First-principles data

At the r²SCAN level, YScB4 (Immm) shows a L* of 67, an a* of -4, a b* (CIELAB color) of -1 and a chroma C* of 4.
According to r²SCAN, a random substitutional alloy of NbP0.767As0.233 (I41md) has a volume per atom of 16.3 Å³/atom.
At the r²SCAN level, MnAuZn6 (P4/mmm) shows a bulk modulus of 106 GPa.
According to r²SCAN, Bi3ScO7 (C2221) has a Fermi-level density of states g(EF) in the presence of SOC of 0.06 per eV per atom.
At the r²SCAN level, La2Ru2Ge (C2/c) shows a (ρλ)_max (worst transport axis) of 65.8 ×10⁻¹⁶ Ω m².
According to r²SCAN, BaPd4CuSb2 (R-3m) has a shear modulus G of 26.1 GPa, a tensile modulus of 70.8 GPa, a Poisson's coefficient ν of 0.36, a D_calc of 8.72 g/cm3, a hydrostatic bulk modulus of 78.1 GPa and a universal anisotropy index A^U of 0.62.
At the r²SCAN level, YMgCo4 (F-43m) shows a L* of 82, an a* of 2, a b* (CIELAB color) of 6 and a chroma C* of 6.
At the r²SCAN level, TiTa2Rh5 (Pbam) shows a reflectivity at 450 nm of 56 %, a reflectivity at 550 nm of 52 %, a reflectivity at 633 nm of 54 % and a reflectivity at 650 nm of 54 %.
At the r²SCAN level, an isolated Al solute atom in Ti5MoN6 (C2/m) (remark: it replaces Mo) shows a solution energy at the solubility limit of 0.71 eV and a volume difference relative to the pure host of -2.8 Å³ per solute atom.
According to PBEsol+U, CuIrF6 (P-1) has a static k value of 6.4.
According to r2SCAN+rVV10 with HSE06 band edges, a H interstitial defect in SrTeSe2 (Pm) (at the chemical potential limit most favorable to the defect) has a formation energy ΔEf with the Fermi level at the center of the bandgap of 1.24 eV.
According to r2SCAN+rVV10, Rb2NaTmCl6 (Fm-3m) (remark: 4f levels left out) has an E_above_hull of 11 meV per atom and a D_calc of 3.34 g/cm3.
According to LDA, ZrTiTe4 (P2/m) (+1.8% shear deformation between [010] and [100]) has a frequency of the lowest Γ-point optical mode (negative values denote imaginary frequencies) of 83.40 cm⁻¹.
According to r²SCAN, CaY3Pt2 (Pmc21) has a volume-specific absorption cross-section σ_abs/V of a small sphere in H₂O (400–700 nm) of 24 μm²/μm³ and a volume-specific absorption cross-section σ_abs/V of a small sphere in H₂O (700–1350 nm) of 7.2 μm²/μm³.
According to the RPA on formation and cohesion (on r2SCAN's orbitals), P (C2/m) has a RPA atomization energy per atom of 3.18 eV per atom and a RPA formation energy of 0.17 eV per atom. As measured, P (phase not stated) has a cohesive energy of 316 kJ/mol, or 3.28 eV per atom (atomisation enthalpy). As measured, P (red) has a formation enthalpy of -17 kJ/mol (298 K).
According to r²SCAN, ScHfCu2 (P4/mmm) (remark: metallic, and in good metals electrons carry most of the heat) has a K/G of 2.45, a longitudinal acoustic velocity of 4.45 km s⁻¹, a transverse elastic wave velocity vt of 2.29 km s⁻¹, an average sound speed v_avg of 2.56 km s⁻¹, a Debye temp. of 297 K and an amorphous limit of the lattice thermal conductivity of 0.76 W/m·K.